DFT results

orthorhombic Gd$_3$NbO$_7$(100) on pyrochlore Ca$_2$Ta$_2$O$_7$(110) was studied in r2SCAN+rVV10, where its separation work equals 2.86 J/m^2, its shortest nearest-neighbour distance across the interface equals 1.90 Å and its interfacial dipole energy equals -2.92 eV. D022 niobium trialuminide (-1.5% uniaxial strain along [100]) was studied in LDA, where its average volume per atom equals 15.2 Å³ per atom.